neptunium hexaboride in Pm-3m, cubic | r2SCAN meta-GGA | ε2 at 3 eV excluding the intraband (Drude) term 6.6 | ε2 at 5 eV excluding the intraband (Drude) term 8.6
C7H9AuN4S2 in P-1, triclinic | r2SCAN+rVV10 shifted to the HSE06 gap | 589 nm refractive index along an indicatrix axis inclined at 30° to b 1.73 | RI at 589 nm (56° from the c axis) 1.99 | RI at 589 nm (37° from the c axis) 2.04
Ir5Nb4Hf in P4/mmm, tetragonal | r2SCAN meta-GGA | formation energy per atom -0.63 eV per atom
Al3Ga2IrSc3 in P-62m, hexagonal | r2SCAN meta-GGA | ε2 at 0.5 eV excluding the intraband (Drude) term 48 | ε2 at 0.75 eV excluding the intraband (Drude) term 34 | ε2 at 1 eV excluding the intraband (Drude) term 28 | ε2 at 1.25 eV excluding the intraband (Drude) term 22 | ε2 at 1.5 eV excluding the intraband (Drude) term 19 | ε2 at 2 eV excluding the intraband (Drude) term 26
InZnPdIr in Pmmm, orthorhombic | r2SCAN meta-GGA | reflectance at 450 nm 49 % | reflectance at 550 nm 54 % | reflectance at 633 nm 57 % | reflectance at 650 nm 57 %
CrMgON in P4/mmm, tetragonal | r2SCAN meta-GGA | plasma frequency ωp 1.33 eV | root mean square (RMS) electron velocity on the Fermi surface 1.69 ×10⁵ m/s | resistivity–mean free path product (ρλ) 52.9 ×10⁻¹⁶ Ω m² | smallest principal plasma frequency 0.46 eV | maximum plasma energy ħω_p 1.59 eV | ρλ product along the best axis 37.7 ×10⁻¹⁶ Ω m²
Bi3Sr5O12 in P-1, triclinic | r2SCAN meta-GGA | ρ 6.75 g cm⁻³ | ΔE vs. competing phases 8 meV per atom | cohesive energy 4.64 eV per atom | density of states at the Fermi level 0.14 per eV per atom
(010) GaNb3C surface in Cmcm, orthorhombic, top layer Ga, then 2 Nb | r2SCAN meta-GGA | electron work function 4.56 eV
LaHBr2 in P63/mmc, hexagonal, p-type transport | r2SCAN+SOC | Seebeck coefficient S at T = 900 K and doping concentration 1e+18 cm⁻³ 793 μV/K | Seebeck coefficient S at T = 900 K and doping concentration 1e+19 cm⁻³ 594 μV/K | Seebeck coefficient S at T = 900 K and doping concentration 1e+20 cm⁻³ 396 μV/K | Seebeck coefficient S at T = 900 K and doping concentration 1e+21 cm⁻³ 194 μV/K
ZrY2CaO6 in R3, rhombohedral, cobalt replacing zirconium | HSE06 hybrid DFT (remark: further charges may be stable) | (+2/+1) CTL above the VBM 0.32 eV | (+2/+1) CTL below the CBM 5.91 eV | (+1/0) CTL above the VBM 0.81 eV | (+1/0) CTL below the CBM 5.42 eV | (0/-1) CTL above the VBM 1.58 eV | (0/-1) CTL below the CBM 4.65 eV
stannite-type GaZn2CuS4, calculated at 300 K | r2SCAN meta-GGA | lattice thermal conductivity (kL) 16 W/m·K | kL (no isotope scattering) 16 W/m·K | κL at 100 nm grain size 5.4 W/m·K | phonon thermal diffusivity 8.3 mm²/s | heat capacity at constant volume (Cv) 1.95 MJ/(m³ K) | heat-capacity-weighted relative anharmonic linewidth (% of phonon frequency) 2.3
Rh2Co3 in C2/m, monoclinic | r2SCAN meta-GGA | shortest Co–Rh bond length 2.54 angstrom
C20H14F2O3 in P-1, triclinic | r2SCAN+rVV10 shifted to the HSE06 gap | E_onset (direct absorption, α = 1/μm) 3.96 eV | calculated blueshift of the absorption onset from the bandgap 0.01 eV | E_onset (direct absorption, α = 10/μm) 4.08 eV | absorption coefficient at 589 nm from direct transitions 0.00 per μm | η_max of an ideal 0.5 μm thick solar cell (direct transitions only) 0.0 %
non-crystalline In0.61Sn0.34Si0.05O1.695 | r2SCAN with HSE06's shift (remark: a learned potential made the glass) | RI at 633 nm 2.086
Mo3NdCs3O12 in Pnma, orthorhombic | r2SCAN meta-GGA | shortest Mo–O bond length 1.74 angstrom | shortest Nd–O bond length 2.36 angstrom | shortest Cs–O bond length 3.02 angstrom
C20H14MnO10 in P-1, triclinic | CAM-B3LYP | magnetic moment 0.11 Bohr magnetons per atom
BiIn6Ca in Cmmm, orthorhombic | r2SCAN meta-GGA | Vzz(Ca) 0.93 ×10²¹ V/m² | EFG asymmetry (Ca) 0.91 | modulus of the calcium nuclear quadrupole coupling e²Qq/h 0.916 MHz | maximum calcium nuclear quadrupole resonance (NQR) frequency 0.179 MHz | Vzz(Bi) 26.0 ×10²¹ V/m² | EFG asymmetry (Bi) 0.63
Cr4InLiS8 in F-43m, cubic | HSE06 hybrid DFT | calculated minimum direct band gap 1.84 eV
ZrYSbO6 in P21/c, monoclinic, spin-restricted | r2SCAN meta-GGA | V/N 12.5 Å^3/atom
MoW2VSi8 in P4/mmm, tetragonal, neutral tungsten antisite on the vanadium site, vs. pure elements, 48 atoms/cell | MACE-MPA-0 (machine-learned potential) | E_f 0.29 eV
Mn4TiTc3O12 in R3c, (01-15) surface | r2SCAN+U (remark: may be polar) | surface energy 1.54 J m-2
Bi7Cu16MnO32 in C2 | r2SCAN+U | formation energy per atom -0.96 eV per atom
IGZO in R3m, rhombohedral, nitrogen replacing oxygen, 3a position with (x, y, z) = (0, 0, 0.1) | DD-RSH-CAM | no-phonon line energy for hole trapping by the defect in charge state -1 3.58 eV | lattice reorganization energy λ (h⁺ capture, initial q = -1) 1.11 eV | average phonon energy for hole capture in charge state -1 55 meV | lower bound to the Huang-Rhys S factor for hole capture at a centre in charge state -1 20.0 | classical NMP hole-capture barrier (initial charge state -1) 1.37 eV | peak photon energy emitted if hole capture by the -1 charge state is radiative 2.46 eV
ZrHf2N in Immm, orthorhombic | rVV10 | density of states within about 0.2 eV of the Fermi energy 0.665 states/eV per atom | mean Fermi velocity ⟨vF⟩ 3.020 10⁵ m/s